Calculated properties

Task: estimate the r²SCAN result for SrPd4F12 (Im-3).
Answer: Pd–F nearest-neighbor distance 2.08 angstrom and Sr–F nearest-neighbor distance 2.66 angstrom

Task: estimate the r²SCAN result for tetragonal Ba$_{2}$O$_{6}$Sc$_{2}$Sr (I4/mmm).
Answer: Sc–O nearest-neighbor distance 1.97 angstrom, Sr–O nearest-neighbor distance 2.63 angstrom and Ba–O nearest-neighbor distance 2.67 angstrom